Calculated properties

Q: What does DFT (r2SCAN) give for T′-phase praseodymium cuprate?
A: The hole effective mass in the ab plane is 0.35 mₑ.

Q: What does DFT (r2SCAN) give for LaBi3Ti3O12 (Pc)?
A: The hole eff. mass (b direction) is 2.7 mₑ and the hole mass parallel to the c-axis is 6.2 mₑ.

Task: estimate the r2SCAN+rVV10 result for LiAgGa2Te4 (I-4).
Answer: hole effective mass in the ab plane 0.63 mₑ and hole mass parallel to the c-axis 0.50 mₑ

Q: What does r2SCAN+rVV10 give for BaAgCmSe3 (Cmcm)?
A: The mh* along a is 0.59 mₑ, the hole mass parallel to the c-axis is 1.0 mₑ and the hole eff. mass (b direction) is 1.2 mₑ.

Q: What does r2SCAN+U give for Na2MnU2(C2O4)6·4H2O (P-1)?
A: The hole mass mh at 10° off the b-axis is 7.3 mₑ and the effective mass of holes at 10° to the bc-plane normal is 43 mₑ.

Q: What does r2SCAN+U+rVV10 give for LiTlMnCl6 (P312)?
A: The hole effective mass in the ab plane is 4.2 mₑ and the hole mass parallel to the c-axis is 13 mₑ.

Task: estimate the r2SCAN+rVV10 result for K2HfBr4Cl2 (C2/m).
Answer: hole eff. mass (b direction) 0.75 mₑ, hole mass parallel to the c-axis 1.2 mₑ and mh* normal to the bc plane 40 mₑ

Task: estimate the DFT (r2SCAN) result for Na4Y3BiS8 (R-3m).
Answer: hole effective mass in the ab plane 0.96 mₑ and hole mass parallel to the c-axis 4.2 mₑ

Task: estimate the r2SCAN+rVV10 result for GeAsSe (C2/m).
Answer: hole eff. mass (b direction) 0.19 mₑ, hole eff. mass (21° from a) 1.9 mₑ and effective mass of holes at 21° to the ab-plane normal 2.6 mₑ

Q: What does DFT (r2SCAN) give for ordered K0.5Na0.5SbO2 (C2)?
A: The hole mass parallel to the c-axis is 1.1 mₑ, the hole eff. mass (b direction) is 4.4 mₑ and the mh* normal to the bc plane is 4.8 mₑ.

Task: estimate the DFT (r2SCAN) result for Cu3(TeO3)Cl3 (P-1).
Answer: effective mass of holes in a direction inclined at 5° to [110] 11 mₑ and effective mass of holes at 4° to the ab-plane normal 34 mₑ

Task: estimate the r2SCAN+U result for Ra2CmMoO6 (I4/mmm).
Answer: hole effective mass in the ab plane 1.2 mₑ

Q: What does r2SCAN+rVV10 give for C20H24CdCl2N8 (P-1)?
A: The effective mass of holes in a direction inclined at 8° to [1−11] is 6.0 mₑ, the effective mass of holes in a direction inclined at 20° to [11−1] is 7.6 mₑ and the effective mass of holes in a direction inclined at 6° to [1−1−1] is 25 mₑ.

Task: estimate the DFT (r2SCAN) result for FeGa2Se4 (I-4).
Answer: hole effective mass in the ab plane 3.3 mₑ and hole mass parallel to the c-axis 41 mₑ

Task: estimate the r2SCAN+rVV10 result for Bi4VTe7 (P-3m1).
Answer: hole effective mass in the ab plane 1.2 mₑ and hole mass parallel to the c-axis 42 mₑ

Task: estimate the r2SCAN+rVV10 result for Tl10Hg3Cl16 (I4/m).
Answer: hole effective mass in the ab plane 2.1 mₑ and hole mass parallel to the c-axis 7.9 mₑ